| Formula | Symmetry | Functional | Remark | ω_max(Γ) [cm⁻¹] |
|---|---|---|---|---|
| AgH (silver monohydride) | P63mc | optB88-vdW | without LO-TO splitting | 947 |
| YNbRh2Sb2 | Pmn21 | DFT (r2SCAN) | without LO-TO splitting | 249 |